Computed values

## LiZrPd2 [P63/mmc]
DFT (PBEsol) results
cell volume (Z = 2): 129.9 Å³

## Ga4AlAs3N2 [C2]
PBEsol+D3(BJ) results
cell volume (Z = 2): 340.2 Å³
volume per atom: 17.01 Å³

## Tl3AsSe2S [Cm]
DFT (r2SCAN) results
cell volume (Z = 2): 411.4 Å³

## Mo2Ru2Nb3 [R-3m]
DFT (PBEsol) results
cell volume (hexagonal axes): 327.4 Å³
number of formula units Z: 3